Calculated properties

* NbCrGaC (space group P-3m1, No. 164): r2SCAN ⟨μ_spin(Cr)⟩ including induced moments 2.22 μ_B
* HoYN2 (space group R-3m, No. 166): r2SCAN conduction-band density-of-states effective mass 0.61 m_e, conduction band effective density of states Nc at room temperature 1.2e+19 per cm³, hole eff. mass 0.49 m_e, effective hole mass for density of states calculations 1.2 m_e, effective density of states for holes at room temperature 3.3e+19 per cm³, splitting of the top two valence bands 0.00 eV
* full-Heusler Li2TlBi: r2SCAN net magnetic moment μ 0.00 Bohr magnetons per atom
* SrPbSO6 (space group P312, No. 149): LDA effective mass of electrons 0.43 m_e
* Li2ZnGeO4 (space group Pc, No. 7), (0 1 1) facet: r2SCAN+rVV10 (remark: may be polar) E_surf 1.12 J m-2
* RbBiMn2Cl8 (space group P-1, No. 2): r2SCAN+U+rVV10 hole mass 26° off the bc-plane normal 15 m_e, effective mass of holes at 17° to the b-axis 24 m_e, effective mass of holes in a direction inclined at 18° to [1−11] 50 m_e
* Lu2PtGe6 (space group Cmce, No. 64): r2SCAN crystal density 9.44 g/cm3, energy above the convex hull of competing phases 21 meV/atom, E_coh 4.75 eV per atom, electronic DOS g(EF) 0.17 per eV per atom
* Hf3IrCu2 (space group P-3m1, No. 164): r2SCAN plasma energy 3.00 eV, RMS Fermi velocity 2.83 ×10⁵ m/s, ρ0 × λ 17.3 ×10⁻¹⁶ Ω m², lowest free-carrier plasma energy 2.83 eV, max. plasma freq. 3.33 eV, ρλ product along the best axis 14.2 ×10⁻¹⁶ Ω m²
* Ba8Bi3AsBr4 (space group R-3m, No. 166): r2SCAN+rVV10 magnitude of CQ(As) 28.5 MHz, highest As NQR frequency 14.2 MHz
* Bi2Mg8Te5 (space group I-4m2), (101) surface: r2SCAN+rVV10 E_surf 0.49 J m-2
* ordered HfGa0.5Al1.5 (space group R-3m, No. 166): r2SCAN average volume per atom 16.9 Å^3/atom
* Nb2Si (space group I4/mcm, No. 140): r2SCAN bulk modulus 200 GPa
* YCoNi2 (space group R-3m, No. 166): r2SCAN Co–Ni nearest-neighbor distance 2.38 Å, Y–Ni nearest-neighbor distance 2.85 Å, Y–Co nearest-neighbor distance 2.86 Å
* TlSmS2 (space group R-3m, No. 166), for T = 300 K: r2SCAN+rVV10 cubic anharmonic force as a percentage of the harmonic force at classical thermal displacements 21, four-phonon percentage of the total scattering rate of heat-carrying phonons 20, 100 × κC/(κP + κC) 4
* Tb (space group P63/mmc), (10-13) surface: r2SCAN+rVV10 workfunction 3.14 eV [experiment: Tb (hcp, P63/mmc): work function = 3.09 eV (photoelectric)]
* RbPbBiO3 (space group P21/m, No. 11): r2SCAN E above hull 34 meV/atom, E_coh 3.75 eV per atom, crystal density 7.39 g/cm3, formation energy per atom including spin-orbit coupling -1.254 eV per atom